* Ti6TlB11 (Pmmn): r²SCAN (remark: the magnetic order is undecided) net moment 0.0 μB/atom
* HfxCr1−xO2 (x = 0.75) (P21/c), randomly substituted solid solution: r²SCAN energy of formation -3.3 eV/atom
* CaMnRhAs2 (I-4m2): r²SCAN nearest neighbours (Mn–As) 2.49 Å, nearest neighbours (Rh–As) 2.49 Å, nearest neighbours (Ca–As) 3.18 Å
* La2Mg3Pd2Al (Cm): r²SCAN width of hyperbolic range 0.00 eV, mean interband ε2 from 800 to 2500 nm 37